| Formula | Symmetry | Theory | Result |
|---|---|---|---|
| tetragonal BaMg<sub>6</sub>Ag<sub>2</sub> | P4/mmm, no. 123 | DFT (r2SCAN) | energy above hull 46 meV/atom; cohesive energy 2.12 eV/atom; states at Fermi level 0.46 per eV per atom; unenhanced Sommerfeld coefficient 9.81 mJ/(mol K²); density 3.70 g/cm³ |
| rhombohedral SrNiAuZn | R3m, no. 160 | PBEsol+DMFT | electronic heat capacity coefficient γ 4.652 mJ/(mol K²) |